Calculated properties

crystal & space group & case & method & result \\
\hline
InBF4 (indium(I) tetrafluoroborate) & I41/amd, No. 141 & - & HSE06 & computed least direct gap 5.36 eV \\
CoPtSi2 & - & (010) film, about 12 Å thick (on the ordered crystal's own axes), with Ir for the outermost Pt & r²SCAN & density of states within about 0.2 eV of the Fermi level 0.291 states/eV per atom \\